Calculated properties

monoclinic Ba2Mg6Al (space group No. 12)
functional: r2SCAN meta-GGA
unit-cell volume (Z = 2): 534.8 Å³
volume per atom: 29.71 Å³

orthorhombic SrO3 (space group No. 41)
functional: HSE06 hybrid DFT
cell volume V (Z = 4): 230.8 Å³

monoclinic Hg4SSe3 (space group No. 6)
functional: Stillinger-Weber (force field)
cell volume: 218.8 Å³
number of formula units Z: 1

trigonal Al2B4N5P (space group No. 156)
functional: rev-vdW-DF2
volume of the conventional unit cell: 139.0 Å³
number of atoms in the cell: 12

cubic B4SbAs3 (space group No. 215)
functional: PET-MAD-S 1.6 (machine-learned potential)
unit cell volume: 118.3 Å³
number of atoms in the cell: 8

alpha-trizinc diphosphide (space group No. 137)
functional: HSE06+D3
volume of the conventional unit cell (Z = 8): 712.0 Å³

InMnF4 (space group P-43m)
functional: GGA-PBEsol
remark: not the ground state
conventional cell volume (Z = 1): 107.2 Å³

orthorhombic Sr5Ge2Te2 (space group No. 64)
functional: r2SCANh
unit cell volume (36 atoms): 1193 Å³

lonsdaleite (carbon)
functional: DFT-LDA
unit-cell volume (4 atoms): 22.14 Å³

trigonal CaLaIrCu (space group No. 156)
functional: GGA-PBEsol
volume of the unit cell: 94.62 Å³
number of formula units Z: 1

tetragonal ZrAuAl2 (space group No. 123)
functional: DFT-LDA
unit-cell volume: 67.11 Å³
number of formula units Z: 1

trigonal SnReS2Se2 (space group No. 156)
functional: rev-vdW-DF2
volume of the unit cell: 131.1 Å³
number of atoms in the cell: 6

In4SnSe2S6 (space group Pmma)
functional: r2SCAN+rVV10
unit cell volume (26 atoms): 633.4 Å³
volume per atom: 24.36 Å³

monoclinic MgZnSi2O6 (space group No. 8)
functional: rigid-ion Morse (force field)
cell volume: 201.9 Å³
number of formula units Z: 2

rhombohedral RbLaO2 (space group No. 166)
functional: GGA-PBEsol
cell volume (hexagonal axes): 231.5 Å³
number of atoms in the cell: 12

L12 Ni3Sn (space group No. 221)
functional: DFT-LDA
unit cell volume: 48.20 Å³
number of formula units Z: 1
volume per atom: 12.05 Å³

B2 BeCo
functional: GGA-PBEsol
conventional cell volume: 17.10 Å³
number of formula units Z: 1

monoclinic HgTeSe2 (space group No. 12)
functional: HSE06+D3
unit cell volume (Z = 2): 222.9 Å³
volume per atom: 27.87 Å³

rhombohedral Tm6WO12 (space group No. 148)
functional: r2SCAN meta-GGA
unit cell volume (hexagonal axes, 57 atoms): 729.6 Å³

Hf3Zr3AuSb2 (space group P-62m)
functional: GGA-PBEsol
cell volume V (9 atoms): 191.4 Å³

La4AsN2Te2 (space group C2/m)
functional: r2SCAN+rVV10
unit cell volume (18 atoms): 492.1 Å³
volume per atom: 27.34 Å³

tetragonal Ta2In3 (space group No. 83)
functional: DFT-LDA
cell volume V: 189.3 Å³
number of atoms in the cell: 10
volume per atom: 18.93 Å³

orthorhombic Pb2HfTiO6 (space group No. 44)
functional: r2SCAN meta-GGA
unit-cell volume: 265.6 Å³
number of formula units Z: 2
volume per atom: 13.28 Å³

tetragonal NiAgSn (space group No. 139)
functional: HSE12s
unit-cell volume (12 atoms): 210.8 Å³

monoclinic ZrSc3Ir6In4 (space group No. 6)
functional: MACE-MPA-0 (machine-learned potential)
unit-cell volume (14 atoms): 263.9 Å³

tetragonal Nb2VAu2 (space group No. 139)
functional: HSE06 hybrid DFT
unit-cell volume (Z = 2): 166.4 Å³
volume per atom: 16.64 Å³

rhombohedral ordered Mg0.5Cd0.5S (space group No. 166)
functional: GGA-PBEsol
unit cell volume (hexagonal axes, 12 atoms): 286.7 Å³

rhombohedral Th3P2N2 (space group No. 166)
functional: rev-vdW-DF2
cell volume (hexagonal axes, 21 atoms): 448.1 Å³

cubic Al3GaAs4 (space group No. 215)
functional: PET-OMAD-S (machine-learned potential)
unit cell volume: 183.0 Å³
number of formula units Z: 1
volume per atom: 22.87 Å³

ZrW4C5 (space group P-6m2)
functional: GGA-PBE
unit cell volume: 109.0 Å³
number of formula units Z: 1

tetragonal YCr2Si2 (space group No. 139)
functional: GGA-PBEsol
volume of the conventional unit cell (10 atoms): 157.2 Å³

trigonal Mo2PtC (space group No. 164)
functional: r2SCAN meta-GGA
conventional cell volume: 51.80 Å³
number of atoms in the cell: 4
volume per atom: 12.95 Å³